| Formula | Symmetry | Theory | Result |
|---|---|---|---|
| SnIn4Co2Zr4 | #10 | r2SCAN | density of states at the Fermi level with spin-orbit coupling 0.28 per eV per atom |
| CrWV14 | #65 | r2SCAN | density of states at the Fermi level with spin-orbit coupling 1.41 per eV per atom; cohesive energy with SOC 4.74 eV/atom |
| FePdSb6 | C2/m | r2SCAN | density of states at the Fermi level with spin-orbit coupling 0.003 per eV per atom |
| Zn2AuNi | #123 | r2SCAN | density of states at the Fermi level with spin-orbit coupling 0.39 per eV per atom |
| WMg3N3 | #63 | r2SCAN | density of states at the Fermi level with spin-orbit coupling 0.04 per eV per atom; cohesive energy with SOC 4.63 eV/atom |
| Pd2AgTe2 | #12 | r2SCAN | density of states at the Fermi level with spin-orbit coupling 0.70 per eV per atom |
| HgCu2F4 | #15 | r2SCAN | density of states at the Fermi level with spin-orbit coupling 0.26 per eV per atom |
| MoTa | #129 | r2SCAN | density of states at the Fermi level with spin-orbit coupling 0.63 per eV per atom |
| Ga2IrRu | #123 | r2SCAN | density of states at the Fermi level with spin-orbit coupling 0.29 per eV per atom |
| Zn2Au8Si | #71 | r2SCAN | density of states at the Fermi level with spin-orbit coupling 0.29 per eV per atom |
| Pt4PdV5 | #123 | r2SCAN | density of states at the Fermi level with spin-orbit coupling 0.74 per eV per atom |
| Sn2Ti8C3N3 | #164 | r2SCAN | density of states at the Fermi level with spin-orbit coupling 0.34 per eV per atom |
| Zn2PtNiZr2Mg2 | #115 | r2SCAN | density of states at the Fermi level with spin-orbit coupling 0.45 per eV per atom; cohesive energy with SOC 3.91 eV/atom |